Calculations on tetragonal K₂SrSnS₄ (I4̄2m) with r2SCAN yield a cell volume V of 433.7 Å³ and a number of formula units Z of 2. With r2SCAN, we obtain for W2PtAl5 (P4/mmm) a unit cell volume of 119.9 Å³ and a number of atoms in the cell of 8. With r2SCAN, we obtain for tetragonal BeAl₂Se₄ (I4̄) a unit cell volume of 313.8 Å³, a number of atoms in the cell of 14 and a volume per atom of 22.41 Å³. Calculations on monoclinic Co₂AgCu (Cm) with PBEsol yield a unit cell volume (Z = 2) of 98.60 Å³. Calculations on monoclinic Ba₂SiS₄ (P2₁/m) with PBEsol yield a cell volume (14 atoms) of 363.8 Å³. Calculations on orthorhombic BaAl₂Te₄ (Cccm) with r2SCAN yield a unit cell volume (28 atoms) of 1015 Å³ and a volume per atom of 36.24 Å³. With PET-OMat-S (machine-learned potential), we obtain for orthorhombic SrPAs (Cmcm) a volume of the unit cell (12 atoms) of 295.8 Å³. With r2SCAN, we obtain for orthorhombic Cs₂CuHgO₃ (Imma) a cell volume (Z = 4) of 738.1 Å³.